First-principles data

| Crystal | Symmetry | System | Method | Maximum distance from Al to its first-shell neighbors [angstrom] | Relative change in volume ΔV/V_0 [%] |
|---|---|---|---|---|---|
| AlBN2 | Pmm2, orthorhombic | at 4 gigapascals | r2SCAN+rVV10 | 1.805 | -7.825 |